Compound  Symmetry  Method  Result
NiBi2  C2/m  r2SCAN+rVV10  mean on site force constant (Ni) 88 N/m; mean on site force constant (Bi) 74 N/m
Mg5P4Sr  P-3m1, no. 164  MACE-MPA-0 (machine-learned potential)  energy of formation -0.79 eV per atom